Simulation summary

According to DFT (r2SCAN), CaZn2(AsO4)2 (space group P-1) has a mean Bader basin volume V_Bader of Ca of 12.2 Å^3, a mean Bader basin volume V_Bader of Zn of 10.8 Å^3, a mean Bader basin volume V_Bader of As of 7.6 Å^3 and a mean Bader basin volume V_Bader of O of 15.8 Å^3. According to DFT (r2SCAN), tetragonal C20H20AgF6N4Sb (space group I-4) has a r2SCAN Eg w/o SOC of 2.89 eV. According to r²SCAN+U+rVV10, monoclinic KMo2O2Cl6 (space group C2/m) has a mean atoms-in-molecules (AIM) charge on K of 0.86 e, a mean atoms-in-molecules (AIM) charge on Mo of 2.27 e, a mean atoms-in-molecules (AIM) charge on O of -1.01 e and a mean atoms-in-molecules (AIM) charge on Cl of -0.56 e. At the DFT (LDA) level, GaAlSe3 (space group R3c) shows a wavenumber of the lowest-lying optical phonon at the Brillouin zone centre (negative if imaginary) of 80.08 cm-1. At the r²SCAN+SOC level, electrons in YAg3S3 (space group R-3) shows a highest power factor normalised by the relaxation time at room temperature of 11 ×10¹⁰ W/(m K² s), a highest power factor normalised by the relaxation time at 600 K of 22 ×10¹⁰ W/(m K² s) and a highest power factor normalised by the relaxation time at 900 K of 31 ×10¹⁰ W/(m K² s). At the the study of adsorption in HSE06 (starting from r²SCAN+rVV10's structures) level, the (010) surface of monoclinic Cu2CdSiTe3Se (space group Cm) (remark: at this coverage) shows a HSE06-calculated hydrogen adsorption energy ΔE_H of 0.63 eV. According to hybrid DFT (HSE06), the N_Si defect in orthorhombic ZnSiN2 has a ZPL position for electron capture by a center of charge +1 of 2.55 eV, a reorganisation energy λ for electron capture by a centre of charge +1 of 2.46 eV, a mean energy of the phonons coupled to electron capture by a center of charge +1 of 38 meV, a lower bound on the Huang–Rhys factor S for electron capture in charge state +1 of 64.1 and a classical barrier height Eb for radiationless electron capture at defect charge +1 of 0.00 eV. At the DFT-PBEsol level, monoclinic RbScSeS (space group Pm) ((3,3) superlattice) shows a heat of formation of -1.68 eV per atom. At the DFT (r2SCAN) level, TlAsClF3 (space group P-1) shows an electron effective mass at 24° from [10−1] of 0.61 m_e, an electron effective mass at 3° from [111] of 0.93 m_e and an electron effective mass at 12° from [1−10] of 1.7 m_e. At the DFT (r2SCAN) level, rhombohedral Mg2ScCr3Se8 (space group R-3m) (absolute temperature 600 K) shows a third- to second-order force ratio F3/F2 in percent at classical thermal displacements of 25, a percentage contribution of four-phonon processes to the scattering of heat-carrying phonons of 12 and a percent of lattice heat conduction due to interband phonon tunneling of 5. At the DFT (LDA) level, Zr2MoGe6 (space group C222) shows an atomic volume of 16.3 A^3/atom. According to DFT (r2SCAN), tetragonal NbRu4Sn3 (space group I4/mmm) has an atomic volume of 16.3 A^3/atom. According to hybrid DFT (HSE06), triclinic Cs2LiNbS4 (space group P-1) has a computed bandgap of 3.40 eV. According to DFT (r2SCAN), monoclinic BaPd2In2 (space group C2/m) has a reflectivity at 450 nm of 43 %, a reflectivity at 550 nm of 59 %, a reflectivity at 633 nm of 64 % and a reflectivity at 650 nm of 65 %. At the DFT (r2SCAN) level, orthorhombic TiW (space group Cmmm) shows a density ρ of 12.02 g cm⁻³, a decomposition energy (negative if stable) of 68 meV atom⁻¹ and a cohesive energy of 6.31 eV per atom. At the r²SCAN+rVV10 level, monoclinic PbCeAuTe3 (space group P2_1/m) shows a nearest-neighbour bond length d(Au–Te) of 2.78 Å, a nearest-neighbour bond length d(Ce–Te) of 3.18 Å and a nearest-neighbour bond length d(Pb–Te) of 3.22 Å.